First-principles data

According to r²SCAN, Ti3Rh4As4 (Pm) has a net magnetic moment of 0.00 μB/atom.
According to r²SCAN, Cu2NiO2 (C2/c) has a net magnetic moment of 0.00 μB/atom.
At the r²SCAN level, GdCo4B (P6/mmm) shows a net magnetic moment of 0.42 μB/atom. Experiment gives it a saturation moment per atom of 0.542 μB (CeCo4B type, 4.2 K).
According to r²SCAN+rVV10, InCr2BS6 (R-3) has a net magnetic moment of 0.00 μB/atom.
According to r²SCAN, ordered ZrSe0.25S1.75 (P3m1) has a net magnetic moment of 0.00 μB/atom.
At the r²SCAN+U level, LiMn2F6 (C2) shows a net magnetic moment of 1.00 μB/atom.
According to r²SCAN+U, NaTi2(P2O7)2 (P1) has a net magnetic moment of 0.05 μB/atom.
At the r²SCAN level, Mg4RuO5 (C2/m) shows a net magnetic moment of 0.00 μB/atom.